When LaLi2AgP2 (space group P-3m1, trigonal) (+3% strain applied along the [0001] axis) is calculated with HSE06, the V/N is 18.4 Å³/atom.
When Y2TaAs3O (space group Immm) is calculated with PBEsol, the E_form is -1.29 eV atom⁻¹.